Simulation summary

Q: What does r2SCAN, from the Fermi surface give for LaCr2Si2C (space group P4/mmm)?
A: The mean plasma energy ħω_p is 2.13 eV.

Task: estimate the r2SCAN+rVV10 result for Co1 Se1 (space group P-3m1, #164).
Answer: energy per unit area required to peel a layer from the bulk 18.4 meV Å⁻², per-atom exfoliation energy 59 meV per atom, interlayer binding energy for an energetically more favourable stacking 20.3 meV Å⁻², ionization potential of the 2D sheet 5.21 eV and 1L electron affinity 4.67 eV

Q: What does LDA give for Co2LiSi (space group Fm-3m)?
A: The c44 is 148.0 GPa, the Poisson's ratio ν_H in the Hill approximation is 0.234, the polycrystalline longitudinal sound velocity is 7.604 km/s, the aggregate shear-wave velocity V_S is 4.479 km/s and the Debye temperature (elastic) is 696.8 K.

Q: What does r2SCAN+rVV10 give for Sc2TiO5 (space group Cmc21)?
A: The ρ is 3.65 g/cc, the decomposition energy (negative if stable) is 6 meV per atom and the crystal binding energy relative to isolated atoms is 7.16 eV atom⁻¹.

Task: estimate the r2SCAN+rVV10 result for Ba4 Pd1 Se3 (space group P-6m2, #187) (elements: metals) (remark: another defect is cheaper).
Answer: lowest antisite pair formation energy 1.97 eV

Task: estimate the HSE06 result for Ba2CaGa2As4 (space group C2/m).
Answer: theoretical E_g^dir 0.60 eV, theoretical fundamental gap including spin–orbit effects 0.51 eV and theoretical lowest direct energy gap with spin–orbit effects 0.60 eV

Task: estimate the HSE06 result for Ba3 P3 Sc1 (space group Pnma, #62).
Answer: theoretical band gap 1.68 eV

Task: estimate the r2SCAN+rVV10 result for F-43m ZnS(110) on F-43m BeSe(110).
Answer: work of separation 1.49 J m-2, distance between the closest film and substrate atoms 2.08 Å and potential energy step across the interfacial dipole layer -0.15 eV

Q: What does r2SCAN with HSE06 band edges give for Er3Si5 on Si(001), with segregated Ba (remark: this method failed its lab check; 4f levels left out)?
A: The n-SBH is 0.26 eV and the p-SBH is 0.86 eV.

Q: What does PBEsol give for rocksalt NdTe?
A: The ρ is 7.34 g/cc, the decomposition energy (negative if stable) is -50 meV per atom and the Fermi-level density of states is 0.56 per eV per atom.
Experiment gives it a density of 7.4 g/cm³ (cubic, theoretical density).

Task: estimate the the RPA on the bulk modulus (on r2SCAN's orbitals) result for N6 Sc1 Zr5 (space group C2/m, #12).
Answer: bulk modulus K calculated within the RPA 259 GPa

Task: estimate the r2SCAN+rVV10 result for W(110) on top of B-terminated ScB2(0001) (aluminium diboride type).
Answer: work of separation 6.43 J m-2, metal–substrate work of adhesion W_a (not exceeding 2σ_metal) 6.43 J m-2, contact angle 50 ° and interface spacing 1.81 Å

Task: estimate the OFR2 result for Cu1 Rh1 Ti4 (space group P4/mmm, #123).
Answer: electronic density of states near the Fermi level (within about 0.2 eV) 0.573 states/eV per atom

Task: estimate the HSE06 result for a configurationally random alloy of Ba0.25Ca0.75WO4 (space group I41/a, #88).
Answer: energy gap to the conduction band edge at the zone-boundary point k = (0, 0, 1) 5.98 eV, E_c(k ≈ (0.4, 0.37, 1)) − E_VBM 6.04 eV and E_c(k ≈ (0.3, 0.06, 1)) − E_VBM 6.13 eV

Task: estimate the r2SCAN+rVV10 result for a (001) slab of Pb1 Te4 Y2 (space group P2/m, #10).
Answer: surface energy σ 0.30 J m-2

Q: What does r²SCAN give for B1 N3 Sr3 (space group P4/mmm, #123)?
A: The electronic contribution to the dielectric constant is 5.11, the ionic dielectric constant is 14.3, the n is 2.26, the birefringence δ is 0.495, the sub-gap reflectivity R is 0.149 and the electronic polarizability α_e is 17.0 Å³ per formula unit.

Q: What does r²SCAN give for LaCuAu4In2 (space group R-3m)?
A: The bare plasma frequency ω_pl is 5.29 eV, the Fermi velocity v_F (rms) is 8.16 ×10⁵ m/s, the figure of merit ρ_0λ is 14.8 ×10⁻¹⁶ Ω m², the plasma frequency along the direction where it is lowest is 3.26 eV, the max. plasma freq. is 6.06 eV and the ρ × λ (best axis) is 11.6 ×10⁻¹⁶ Ω m².

Task: estimate the LDA result for Cu1 P1 S3 (space group P42/mnm, #136) (at 2 gigapascals) (remark: doubtful: the result may have an error that comes from the set-up or the analysis).
Answer: electron effective mass 6.15 m0

Task: estimate the r²SCAN result for Fe1 Ni1 P1 (space group I-4m2, #119).
Answer: mean Fe spin magnetic moment including the spin polarization it induces 1.98 Bohr magnetons

Task: estimate the MS-B86bl result for HfScIr2 (space group Fm-3m).
Answer: theoretical band gap 0.00 eV

Q: What does r2SCAN+U give for F6 Pb1 V1 (space group P-1, #2)?
A: The magnetic moment on the vanadium atom is 0.78 Bohr magnetons.

Task: estimate the r2SCANh result for tetragonal CuCr2O4 (space group I41/amd, #141).
Answer: r2SCANh band gap 1.31 eV and E_g,dir − E_g (r2SCANh) 0.14 eV

Task: estimate the r²SCAN result for Ba2Pt4Ga3Sn (space group P-4m2).
Answer: (ρλ)_max (worst transport axis) 52.9 ×10⁻¹⁶ Ω m²

Task: estimate the r²SCAN result for ZnSe(001) contacted by Re.
Answer: interfacial energy per unit area (γ_int) 1.71 J m-2

Task: estimate the r²SCAN result for Co2 Ni1 Pa1 (space group P4/mmm, #123).
Answer: μ_0M 0.14 T and spin polarization at the Fermi level -83 %

Q: What does r2SCAN+U give for Mn3 Nb1 O16 P4 (space group P1, #1)?
A: The elastic modulus c11 is 94.6 GPa, the elastic modulus c12 is 5.3 GPa, the elastic modulus c13 is 31.1 GPa, the elastic modulus c22 is 133 GPa, the elastic modulus c23 is 0.3 GPa and the elastic modulus c33 is 101 GPa.

Q: What does r²SCAN give for Co4 Cu1 Ti3 (space group P4/mmm, #123)?
A: The ΔE_f is -0.27 eV atom⁻¹.

Task: estimate the r2SCAN+rVV10 result for a film of Fd-3m Gd2Sn2O7(110) on Pca21 ZrO2(110).
Answer: work of separation 1.88 J m-2, shortest nearest-neighbor distance across the interface 1.98 Å and dipole potential step across the interface -0.347 eV

Q: What does r²SCAN give for Al3 Nb1 Pd2 (space group P4/mmm, #123)?
A: The g(E_F) is 0.28 per eV per atom.

Task: estimate the r2SCAN+U result for CeVSbO6 (space group P-31c).
Answer: elastic modulus c11 277 GPa, elastic modulus c12 156 GPa, elastic modulus c13 124 GPa, elastic modulus c33 194 GPa, elastic modulus c44 73.4 GPa and elastic modulus c15 23.6 GPa

Q: What does LDA give for Ba1 Cu2 Sb2 (space group P4/nmm, #129)?
A: The electronic density of states near the Fermi level (within about 0.2 eV) is 0.362 states/eV per atom.

Task: estimate the PET-OMAD-S (machine-learned potential) result for S1 Tl2 (space group P-3m1, #164) (in the unit cell of Tl2Se) (remark: doubtful: a control may not isolate what it is meant to, or may not be quite as described).
Answer: c44 12.55 GPa